cubic ScRhTe (space group F-43m, No. 216)
functional: r2SCAN meta-GGA
volume of the unit cell (12 atoms): 247.2 Å³

Ag2TiO3 (space group C2/c)
functional: r2SCAN meta-GGA
cell volume (Z = 8): 638.4 Å³
volume per atom: 13.30 Å³

tetragonal lithium aluminum telluride (space group I-42d, No. 122)
functional: PET-OMAD-S (machine-learned potential)
unit cell volume: 470.9 Å³
number of formula units Z: 4
volume per atom: 29.43 Å³

Zn2SCl2 (space group P-3m1)
functional: HSE06+D3
conventional cell volume: 96.88 Å³
number of formula units Z: 1

tetragonal Zn4Se3Te (space group I-42m, No. 121)
functional: Stillinger-Weber (force field)
volume of the unit cell (16 atoms): 388.6 Å³

triclinic TlVOBr3Cl (space group P1, No. 1)
functional: DFT-LDA
unit cell volume: 157.3 Å³
number of formula units Z: 1

hexagonal boron monoselenide (space group P6_3/mmc, No. 194)
functional: r2SCAN+rVV10
unit-cell volume: 53.24 Å³
number of atoms in the cell: 4

Sc2InGaAl2N6 (space group C2)
functional: DFT (PBEsol)
volume of the unit cell (24 atoms): 246.0 Å³
volume per atom: 10.25 Å³

monoclinic Cs2PbSe3 (space group C2/m, No. 12)
functional: WC
cell volume (Z = 4): 945.4 Å³

GeSi3 (space group Cm)
functional: GFN1-xTB (tight binding)
volume of the unit cell: 360.7 Å³
number of formula units Z: 4

monoclinic Mo2S3Se (space group C2/m, No. 12)
functional: PBE+D3(BJ)
unit cell volume: 429.2 Å³
number of formula units Z: 4
volume per atom: 17.88 Å³

tetragonal Y2Ni3ZnGe4 (space group P-4m2, No. 115)
functional: r2SCAN meta-GGA
unit cell volume: 162.2 Å³
number of formula units Z: 1

hexagonal ZrAuAl (space group P6_3mc, No. 186)
functional: r2SCAN-L
volume of the unit cell (6 atoms): 113.1 Å³
volume per atom: 18.85 Å³

CaGa2Sn (space group Pnma)
functional: DFT (PBEsol)
conventional cell volume (Z = 4): 367.0 Å³

SrBiO2Br (space group Cmcm)
functional: SevenNet-l3i5 (machine-learned potential)
cell volume: 443.8 Å³
number of atoms in the cell: 20

hexagonal Y2PtPdP2 (space group P-6m2, No. 187)
functional: r2SCAN meta-GGA
unit cell volume (Z = 1): 113.4 Å³
volume per atom: 18.90 Å³